Computed values

1. O5 Sc4 (I4/m, #87): r2SCAN meta-GGA daylight through a 10 nm film 84 %, width of hyperbolic range 0.00 eV, mean interband ε2 from 800 to 2500 nm 5.9
2. Ag3 Au2 Sr1 (P6/mmm, #191): r2SCAN meta-GGA daylight through a 10 nm film 41 %, width of hyperbolic range 0.00 eV, mean interband ε2 from 800 to 2500 nm 10
3. N6 Sr3 W2 (I4/mmm, #139): r2SCAN meta-GGA daylight through a 10 nm film 58 %, width of hyperbolic range 0.41 eV, mean interband ε2 from 800 to 2500 nm 1.3
4. Ba1 H4 Pd1 (Cmcm, #63): r2SCAN meta-GGA daylight through a 10 nm film 78 %, width of hyperbolic range 0.46 eV, mean interband ε2 from 800 to 2500 nm 11
5. Ca5 O12 P3 (P63/m, #176): r2SCAN meta-GGA daylight through a 10 nm film 97 %, width of hyperbolic range 0.79 eV, mean interband ε2 from 800 to 2500 nm 0.00
6. O6 Sb1 Se2 (R3, #146): r2SCAN+rVV10 daylight through a 10 nm film 89 %, width of hyperbolic range 0.56 eV, mean interband ε2 from 800 to 2500 nm 0.00
7. Cu1 Si1 Yb1 (P63/mmc, #194): r2SCAN meta-GGA daylight through a 10 nm film 39 %, width of hyperbolic range 0.00 eV, mean interband ε2 from 800 to 2500 nm 40
8. F1 Se2 Sn1 Sr1 (P4/nmm, #129): r2SCAN meta-GGA daylight through a 10 nm film 72 %, width of hyperbolic range 0.99 eV, mean interband ε2 from 800 to 2500 nm 1.3
9. C2 Hf3 N2 Nb1 (R-3m, #166): r2SCAN meta-GGA daylight through a 10 nm film 71 %, width of hyperbolic range 0.00 eV, mean interband ε2 from 800 to 2500 nm 25
10. C3 N4 O1 Zr8 (R-3m, #166): r2SCAN meta-GGA daylight through a 10 nm film 64 %, width of hyperbolic range 0.00 eV, mean interband ε2 from 800 to 2500 nm 32
11. SrCu2Al (P63/mmc): r2SCAN meta-GGA daylight through a 10 nm film 49 %, width of hyperbolic range 0.01 eV, mean interband ε2 from 800 to 2500 nm 16
12. Pd1 Y1 Zn2 (Cmcm, #63): r2SCAN meta-GGA daylight through a 10 nm film 31 %, width of hyperbolic range 0.00 eV, mean interband ε2 from 800 to 2500 nm 40
13. Ba3 O9 Sc1 Te2 (P-3m1, #164): r2SCAN meta-GGA daylight through a 10 nm film 85 %, width of hyperbolic range 0.36 eV, mean interband ε2 from 800 to 2500 nm 0.04
14. Ag6 F8 Rh1 (R-3m, #166): r2SCAN meta-GGA daylight through a 10 nm film 80 %, width of hyperbolic range 0.07 eV, mean interband ε2 from 800 to 2500 nm 2.1
15. Cr2 O8 Ta1 Zr1 (Cmmm, #65): r2SCAN+U daylight through a 10 nm film 91 %, width of hyperbolic range 0.00 eV, mean interband ε2 from 800 to 2500 nm 2.0